CaBeZr2N4 (space group Cmcm); DFT-r2SCAN; distance to the convex hull: 0.0 meV atom⁻¹; E_coh: 6.26 eV per atom; ρ_calc: 5.06 g cm⁻³
Ba₂Y(BO₃)₂Cl (space group P2₁/m); DFT-r2SCAN; distance to the convex hull: 0.0 meV atom⁻¹; E_coh: 6.44 eV per atom; ρ_calc: 4.47 g cm⁻³
C₇H₃NO₄Pb (space group P2₁/c); r2SCAN+rVV10; distance to the convex hull: 205 meV atom⁻¹; E_coh: 5.54 eV per atom; ρ_calc: 3.43 g cm⁻³; ΔHf (incl. SOC): -0.502 eV per atom
Sr₁₈Ni₁₃O₄₂ (space group P1); r2SCAN+U; distance to the convex hull: 22 meV atom⁻¹; ρ_calc: 5.40 g cm⁻³
barium tartrate (C₄H₄BaO₆) (space group P2₁/c); r2SCAN+rVV10; distance to the convex hull: 128 meV atom⁻¹; E_coh: 5.24 eV per atom; ρ_calc: 3.19 g cm⁻³
Sr₂CoMoO₆ (space group P2₁/c); r2SCAN+U; distance to the convex hull: 0.0 meV atom⁻¹; ρ_calc: 5.71 g cm⁻³
C₁₄H₁₁NO (space group P1̄); r2SCAN+rVV10; distance to the convex hull: 157 meV atom⁻¹; E_coh: 5.32 eV per atom; ρ_calc: 1.40 g cm⁻³
Rb₅Nb₂S₄Br₉ (space group Immm); r2SCAN+rVV10; distance to the convex hull: 0.0 meV atom⁻¹; E_coh: 3.68 eV per atom; ρ_calc: 3.96 g cm⁻³
Na₂CuSbS₃ (space group P2₁/c); DFT-r2SCAN; distance to the convex hull: 0.0 meV atom⁻¹; E_coh: 3.32 eV per atom; ρ_calc: 3.51 g cm⁻³; ΔHf (incl. SOC): -0.822 eV per atom
LaAl2CmO6 (space group Imm2); DFT-r2SCAN; distance to the convex hull: 5 meV atom⁻¹; E_coh: 6.73 eV per atom; ρ_calc: 8.28 g cm⁻³; net magnetisation: 7 μB per formula unit; ΔHf (incl. SOC): -3.531 eV per atom
Rb₂CeNdSe₄ (space group P2/m); r2SCAN+rVV10 (remark: 4f levels left out); distance to the convex hull: 0.0 meV atom⁻¹; ρ_calc: 4.92 g cm⁻³; net magnetisation (Nd-4f moments not included): 0.00 μB per formula unit
PrGdCu₂O₂S₂ (space group P4mm); DFT-r2SCAN (remark: 4f levels left out); distance to the convex hull: 15 meV atom⁻¹; ρ_calc: 6.74 g cm⁻³; net magnetisation (Pr-4f moments not included): 0.00 μB per formula unit